Crystal	Space group	Theory	Result
MgZrIrPd	F-43m, no. 216	DFT-r2SCAN	plasma frequency ωp 5.68 eV; rms Fermi velocity ⟨v_F²⟩^(1/2) 6.43 ×10⁵ m/s; product of resistivity and mean free path 10.1 ×10⁻¹⁶ Ω m²
Ta2Fe3Si	P6_3/mmc, no. 194	DFT-r2SCAN	plasma frequency ωp 2.42 eV; rms Fermi velocity ⟨v_F²⟩^(1/2) 1.68 ×10⁵ m/s; product of resistivity and mean free path 15.2 ×10⁻¹⁶ Ω m²; minimum unscreened plasma frequency 2.20 eV; maximum plasma frequency 2.81 eV; product of bulk resistivity and mean free path (ρ0λ) along the optimal axis 12.3 ×10⁻¹⁶ Ω m²